When CuPt (Pmma, no. 51) is calculated with HSE, the unit cell volume is 54.36 Å³ and the number of formula units Z is 2.
When PbMgSSe (P4/mmm) is calculated with GGA-PBE, the unit cell volume (Z = 1) is 99.14 Å³ and the volume per atom is 24.79 Å³.
When ordered Sn<sub>0.375</sub>Si<sub>0.125</sub>Ge<sub>0.5</sub> (P-43m, no. 215) is calculated with GFN1-xTB (tight binding), the unit cell volume (8 atoms) is 213.4 Å³ and the volume per atom is 26.67 Å³.
We ran r2SCAN+D3(BJ) on ZrMo<sub>2</sub>S<sub>8</sub> (P-3m1, no. 164) and found that its unit cell volume is 277.3 Å³ and its number of atoms in the cell is 11.
When Cd<sub>4</sub>HgSSe<sub>4</sub> (R3m, no. 160) is calculated with GGA-PBEsol, the unit cell volume (hexagonal axes, 30 atoms) is 830.5 Å³.
When RbMn2AsPo (I4mm) is calculated with GGA-PBEsol, the unit cell volume is 259.9 Å³ and the number of formula units Z is 2.
When Sc<sub>3</sub>NiC<sub>4</sub> (Immm, no. 71) is calculated with PET-OMat-S (machine-learned potential), the unit cell volume is 180.8 Å³ and the number of atoms in the cell is 16.
We ran HSE on Mg<sub>4</sub>IrPdGe<sub>2</sub> (P-6m2, no. 187) and found that its unit cell volume (8 atoms) is 139.4 Å³ and its volume per atom is 17.43 Å³.
We ran HSE06+D3 on V<sub>2</sub>W<sub>2</sub>O<sub>11</sub> (R-3m, no. 166) and found that its unit cell volume (hexagonal axes) is 628.7 Å³, its number of atoms in the cell is 45 and its volume per atom is 13.97 Å³.
When Ru<sub>3</sub>Co<sub>2</sub>Al<sub>5</sub> (R-3m, no. 166) is calculated with DFT-LDA, the unit cell volume (hexagonal axes, Z = 3) is 366.5 Å³ and the volume per atom is 12.22 Å³.
We ran HSE on Ba2SrRuS6 (R-3) (remark: not the ground state; doubtful) and found that its unit cell volume (hexagonal axes) is 791.8 Å³, its number of atoms in the cell is 30 and its volume per atom is 26.39 Å³.
When TaRuPd<sub>4</sub> (F-43m, no. 216) is calculated with SevenNet-0 (machine-learned potential), the unit cell volume is 383.6 Å³, the number of atoms in the cell is 24 and the volume per atom is 15.98 Å³.
We ran r2SCAN+rVV10 on LaY<sub>4</sub>N<sub>5</sub> (R-3m, no. 166) and found that its unit cell volume (hexagonal axes, 30 atoms) is 458.8 Å³ and its volume per atom is 15.29 Å³.
We ran DFT-LDA on Pd<sub>5</sub>PtAg<sub>2</sub> (P2/m, no. 10) and found that its unit cell volume is 116.8 Å³ and its number of formula units Z is 1.
We ran r²SCAN on full-Heusler Co<sub>2</sub>MnSi and found that its unit cell volume is 173.9 Å³, its number of atoms in the cell is 16 and its volume per atom is 10.87 Å³.
We ran r²SCAN on Sc<sub>6</sub>Rh<sub>5</sub>In (Immm, no. 71) and found that its unit cell volume (24 atoms) is 419.0 Å³.
When KCaScF<sub>6</sub> (P-6, no. 174) is calculated with r²SCAN, the unit cell volume (Z = 1) is 109.7 Å³ and the volume per atom is 12.19 Å³.
We ran r2SCAN+rVV10 on Sc<sub>2</sub>H<sub>2</sub>Br<sub>3</sub>Cl (P3m1, no. 156) and found that its unit cell volume (Z = 1) is 149.0 Å³ and its volume per atom is 18.63 Å³.
When RbNaTeCl6 (P312) is calculated with r2SCAN+rVV10, the unit cell volume is 288.4 Å³ and the number of atoms in the cell is 9.
When Mg<sub>2</sub>SnGeO<sub>6</sub> (R3, no. 146) is calculated with GGA-PBEsol, the unit cell volume (hexagonal axes, 30 atoms) is 316.1 Å³.
When Zn4BiTeSBr (I-4m2) is calculated with rev-vdW-DF2 (remark: doubtful: it relaxed to a cell whose proportions differ from the given one's by over 8%), the unit cell volume is 369.8 Å³ and the number of formula units Z is 2.
When NbAu4 (I4/mmm) is calculated with r²SCAN, the unit cell volume is 175.1 Å³ and the number of formula units Z is 2.
When ordered Cd<sub>0.5</sub>Hg<sub>0.5</sub>Te (P-4m2, no. 115) is calculated with MACE-MPA-0 (machine-learned potential), the unit cell volume is 147.6 Å³ and the number of atoms in the cell is 4.
When Li3LaSb2 (P-3m1) is calculated with r2SCAN+rVV10, the unit cell volume (6 atoms) is 137.7 Å³ and the volume per atom is 22.95 Å³.